Simulation summary

Crystal; Symmetry; Method; Result
CuFeTeO₆; P4₂nm; r2SCAN+U; "electron eff. mass (ab plane) 0.49 m0; electron mass parallel to the c-axis 4.8 m0"
Ac₂TeSF₂; P3̄m1; DFT (r2SCAN); "electron eff. mass (ab plane) 0.39 m0; electron mass parallel to the c-axis 0.38 m0"
Li₆Mn₅O₁₀; Cm; r2SCAN+U; "m_e*[010] 3.7 m0; effective electron mass at 12° to the ab-plane normal 7.6 m0; m_e* at 12° from a 20 m0"
Ba2CuAgSb2; P-6m2; r2SCAN+rVV10; "electron eff. mass (ab plane) 0.35 m0; electron mass parallel to the c-axis 1.4 m0"
TlInS2-III; P63/mmc; DFT (r2SCAN); "electron eff. mass (ab plane) 0.33 m0; electron mass parallel to the c-axis 0.31 m0"
CsTl2SbBr6; R3; r2SCAN+rVV10; "electron eff. mass (ab plane) 1.7 m0; electron mass parallel to the c-axis 3.9 m0"
Cs₂Cu₃VF₁₂; C2/m; r2SCAN+U; "m_e*[010] 1.9 m0; m_e* at 2° from a 7.2 m0"
C₁₇H₁₂ClNO₂; P1̄; r2SCAN+rVV10; "electron effective mass at 7° from [11̄0] 3.2 m0; electron effective mass at 20° from [111] 16 m0; electron effective mass at 5° from [101̄] 28 m0"
Li₂SnVBr₆; R3; r2SCAN+U+rVV10; "electron eff. mass (ab plane) 2.2 m0; electron mass parallel to the c-axis 3.1 m0"
C₄H₁₁Br₂N; Pnma; r2SCAN+rVV10; "a-axis electron effective mass 1.3 m0; m_e*[010] 3.9 m0; electron mass parallel to the c-axis 6.0 m0"
LaCe(AsO4)2; I-4m2; r2SCAN+U; "electron eff. mass (ab plane) 41 m0; electron mass parallel to the c-axis 12 m0"
MnIn₂Br₆Cl₂; C2/m; r2SCAN+U+rVV10; "a-axis electron effective mass 0.35 m0; m_e*[010] 0.45 m0; conduction-band effective mass normal to the (001) plane 0.63 m0"
AuPCl₄; P2₁/c; r2SCAN+rVV10; "effective electron mass at 2° to the ab-plane normal 0.53 m0; m_e*[010] 1.5 m0; m_e* at 2° from a 3.6 m0"
RbKWS₄; P2₁/m; r2SCAN+rVV10; "m_e*[010] 0.80 m0; effective electron mass at 14° to the ab-plane normal 3.6 m0; m_e* at 14° from a 15 m0"
Na₂CaZn₂S₄; C2/m; DFT (r2SCAN); "m_e*[010] 0.28 m0; m_n* at 25° to the bc-plane normal 0.29 m0; electron effective mass at 15° from [101̄] 0.34 m0"
InGaUCl₆; P3̄1c; r2SCAN+U; "electron eff. mass (ab plane) 47 m0; electron mass parallel to the c-axis 25 m0"